1. AgIn₂ (space group P6₃/mmc): HSE12s volume of the conventional unit cell (6 atoms) 137.5 Å³, volume per atom 22.92 Å³
2. Tl4O(CO3) (space group P21/m): r2SCAN meta-GGA unit cell volume (18 atoms) 371.3 Å³